DFT results

r²SCAN + spin-orbit coupling run on D024 HfPt3 [P63/mmc] (remark: The undoped crystal's own electrons and holes change the coefficient by 10 μV/K or more up to 10²⁰ per cm³ at 300 K, up to 10²¹ at 600 K and up to 10²¹ at 900 K, and the second set's often at heavier doping and lower temperature too. Those values, of which some even have their sign reversed, hang on the overlap, and on giving electrons and holes the same relaxation time. HSE06 gives these bands no gap) finished: undoped electrical conductivity over relaxation time at room temperature = 62 ×10¹⁸ per Ω m s, undoped electrical conductivity over relaxation time at 600 K = 63 ×10¹⁸ per Ω m s, undoped electrical conductivity over relaxation time at 900 K = 66 ×10¹⁸ per Ω m s
HSE06 + spin-orbit coupling run on CaLaCuSe2S [Cmcm] finished: conductivity-to-relaxation-time ratio (undoped, a direction, 900 K) = 9.5e-05 ×10¹⁸ per Ω m s, σbb/τ at zero doping and T = 900 K = 4.6e-05 ×10¹⁸ per Ω m s, relaxation-time-normalized electrical conductivity of the undoped crystal parallel to the c axis at 900 K = 4e-05 ×10¹⁸ per Ω m s
HSE06 + spin-orbit coupling run on Bi3InO7 [C2221] finished: conductivity-to-relaxation-time ratio (undoped, a direction, 300 K) = 0.0075 ×10¹⁸ per Ω m s, conductivity-to-relaxation-time ratio (undoped, a direction, 600 K) = 0.86 ×10¹⁸ per Ω m s, conductivity-to-relaxation-time ratio (undoped, a direction, 900 K) = 4.4 ×10¹⁸ per Ω m s, σbb/τ at zero doping and T = 300 K = 0.0013 ×10¹⁸ per Ω m s, σbb/τ at zero doping and T = 600 K = 0.12 ×10¹⁸ per Ω m s, σbb/τ at zero doping and T = 900 K = 0.55 ×10¹⁸ per Ω m s
r²SCAN + spin-orbit coupling run on lead disulfide (PbS2) [I4/mcm] (remark: The undoped crystal's own electrons and holes change the coefficient by 10 μV/K or more up to 10¹⁸ per cm³ at 300 K, up to 10¹⁹ at 600 K and up to 10¹⁹ at 900 K, and the second set's often at heavier doping and lower temperature too. Those values, of which some even have their sign reversed, hang on the gap, and on giving electrons and holes the same relaxation time. r2SCAN usually makes a gap too narrow. HSE06 gives these bands a gap of 0.25 eV) finished: conductivity-to-relaxation-time ratio (undoped, a direction, 300 K) = 0.45 ×10¹⁸ per Ω m s, conductivity-to-relaxation-time ratio (undoped, a direction, 600 K) = 1.6 ×10¹⁸ per Ω m s, conductivity-to-relaxation-time ratio (undoped, a direction, 900 K) = 3.3 ×10¹⁸ per Ω m s, relaxation-time-normalized electrical conductivity of the undoped crystal parallel to the c axis at room temperature = 0.55 ×10¹⁸ per Ω m s, relaxation-time-normalized electrical conductivity of the undoped crystal parallel to the c axis at 600 K = 2.1 ×10¹⁸ per Ω m s, relaxation-time-normalized electrical conductivity of the undoped crystal parallel to the c axis at 900 K = 4.0 ×10¹⁸ per Ω m s
HSE06 + spin-orbit coupling run on CaIr2B2 [Fddd] finished: undoped electrical conductivity over relaxation time at room temperature = 110 ×10¹⁸ per Ω m s, undoped electrical conductivity over relaxation time at 600 K = 110 ×10¹⁸ per Ω m s, undoped electrical conductivity over relaxation time at 900 K = 110 ×10¹⁸ per Ω m s
r²SCAN + spin-orbit coupling run on ordered W0.5Mo0.5S2 [Amm2] (remark: The undoped crystal's own electrons and holes change the coefficient by 10 μV/K or more up to 10¹⁸ per cm³ at 900 K, and the second set's often at heavier doping and lower temperature too. Those values hang on the gap, and on giving electrons and holes the same relaxation time. r2SCAN usually makes a gap too narrow. HSE06 gives these bands a gap of 1.49 eV) finished: undoped electrical conductivity over relaxation time at 600 K = 0.00020 ×10¹⁸ per Ω m s, undoped electrical conductivity over relaxation time at 900 K = 0.013 ×10¹⁸ per Ω m s
r²SCAN + spin-orbit coupling run on chalcopyrite cadmium tin diphosphide [I-42d] (remark: The undoped crystal's own electrons and holes change the coefficient by 10 μV/K or more up to 10¹⁸ per cm³ at 900 K, and the second set's often at heavier doping and lower temperature too. Those values hang on the gap, and on giving electrons and holes the same relaxation time. r2SCAN usually makes a gap too narrow. HSE06 gives these bands a gap of 1.24 eV) finished: conductivity-to-relaxation-time ratio (undoped, a direction, 600 K) = 0.00091 ×10¹⁸ per Ω m s, conductivity-to-relaxation-time ratio (undoped, a direction, 900 K) = 0.027 ×10¹⁸ per Ω m s, relaxation-time-normalized electrical conductivity of the undoped crystal parallel to the c axis at 600 K = 0.00099 ×10¹⁸ per Ω m s, relaxation-time-normalized electrical conductivity of the undoped crystal parallel to the c axis at 900 K = 0.029 ×10¹⁸ per Ω m s
r²SCAN + spin-orbit coupling run on β-Sr2GeN2 (remark: The undoped crystal's own electrons and holes change the coefficient by 10 μV/K or more up to 10²⁰ per cm³ at 300 K, up to 10²⁰ at 600 K and up to 10²⁰ at 900 K, and the second set's often at heavier doping and lower temperature too. Those values, of which some even have their sign reversed, hang on the overlap, and on giving electrons and holes the same relaxation time. r2SCAN can close a real gap. HSE06 gives these bands a gap of 0.01 eV) finished: conductivity-to-relaxation-time ratio (undoped, a direction, 300 K) = 20 ×10¹⁸ per Ω m s, conductivity-to-relaxation-time ratio (undoped, a direction, 600 K) = 34 ×10¹⁸ per Ω m s, conductivity-to-relaxation-time ratio (undoped, a direction, 900 K) = 48 ×10¹⁸ per Ω m s, σbb/τ at zero doping and T = 300 K = 1.4 ×10¹⁸ per Ω m s, σbb/τ at zero doping and T = 600 K = 2.0 ×10¹⁸ per Ω m s, σbb/τ at zero doping and T = 900 K = 2.4 ×10¹⁸ per Ω m s